DFT results

Q: What does r2SCAN meta-GGA give for Ir3 La1 (space group R-3m, rhombohedral)?
A: The average Bader volume of La is 19.0 Å³ and the average Bader volume of Ir is 18.4 Å³.

Task: estimate the r2SCAN meta-GGA result for Sr2Mg3In4Al (space group P-4m2).
Answer: avg. Im ε<sub>inter</sub> for λ from 800 to 2500 nm 24

Q: What does r2SCAN meta-GGA give for scheelite-type LuVO4 (space group I41/a) (at 600 K)?
A: The lattice thermal conductivity κ<sub>L</sub> is 3.4 W/m-K, the isotopically pure lattice thermal conductivity is 3.4 W/m-K, the lattice thermal conductivity at a grain size of 100 nm is 2.8 W/m-K, the thermal diffusivity α (lattice only) is 1.0 mm²/s, the heat capacity at constant volume (C<sub>v</sub>) is 3.34 MJ/(m³ K) and the specific-heat-weighted anharmonic phonon linewidth in percent of frequency is 3.8.

Q: What does r2SCAN meta-GGA give for Sr2LaSbO6 (space group R-3)?
A: The in-plane (ab) electron effective mass is 0.47 m_0 and the electron effective mass m<sub>e</sub>* along the c direction is 0.46 m_0.

Q: What does r2SCAN meta-GGA give for N3 Sr2 Ta1 (space group C2/c, monoclinic) (T = 300 K)?
A: The cutoff frequency for 50% of the phonon heat transport is 47 cm-1 and the cutoff frequency for 90% of the phonon heat transport is 168 cm-1.

Q: What does AFQMC on the volume (with the RPA's size correction) give for sodium hexafluoroniobate(V) (space group Fm-3m, cubic)?
A: The V<sub>AFQMC</sub> is 17.93 Å³/atom and the AFQMC volume correction is -1.5 %.

Task: estimate the r2SCAN+U result for Rb2NaCoF6 (space group Immm).
Answer: heat of formation -2.8 eV per atom

Q: What does SevenNet-l3i5 (machine-learned potential) give for Sr3Cu2O5 (space group Cmmm) (remark: without LO-TO splitting)?
A: The maximum zone-center phonon frequency (no LO-TO splitting) is 486 cm-1.

Q: What does r2SCAN+rVV10 shifted to the HSE06 gap give for Rb2Pu2HfSe6 (space group C2/m)?
A: The calculated absorption threshold measured from the band-gap energy is 0.80 eV, the photon energy at which the direct absorption coefficient reaches 10 μm⁻¹ is 2.63 eV, the 589 nm absorption coefficient due to k-conserving transitions is 0.00 per μm and the ideal solar cell efficiency for a 0.5 μm thick absorber with direct absorption only is 9.5 %.

Task: estimate the r2SCAN meta-GGA result for amorphous Ca80Al20 (remark: a learned potential made the glass; this method failed its lab check).
Answer: thermal conductivity κ at 600 K 12.1 W/m-K

Task: estimate the r2SCAN+rVV10 result for Cd1 Cl8 Ge2 Pb1 (space group P-1, triclinic).
Answer: energy above the convex hull 57 meV/atom, energy of cohesion 3.07 eV per atom, density 3.76 g/cm³ and DFT+SOC formation energy -1.120 eV per atom

Task: estimate the TASK result for La2 O6 Pb1 Ti1 (space group R3, rhombohedral).
Answer: absorption edge at α = 10 μm⁻¹ 3.652 eV, spectral reflectance at 589 nm 14.16 %, n at 589 nm 2.206, k at 589 nm 0.000, n at 193 nm 2.204 and k at 193 nm 0.953